- Rb3K3Hg3Te2Se (Imm2), at 1 GPa: DFT-r2SCAN lowest zone-centre optic mode frequency (negative when imaginary) 15.58 cm-1, direction-averaged optical dielectric constant 5.860, zero-frequency electronic refractive index (directional average) 2.421
- LaY2OsSi2 (Pnma): DFT-r2SCAN modulus of elasticity in shear 35 GPa, elastic modulus 91 GPa
- GeSeS (I212121), temperature: 900, bands: hse06, carriers: holes, doping: 19: phonons at Γ and the response to a field (r2SCAN+rVV10) DC dielectric constant specified in the AMSET settings 9.0, effective polar-mode energy Epo 27 meV
- Cd3MnO4 (Cmmm): r2SCAN+U max. atomic moment 4.32 μ_B, saturation magnetization 0.00 T, absolute DOS spin polarization at EF 0.00 %, energy advantage of parallel spin alignment over the best alternative arrangement -12 meV per magnetic atom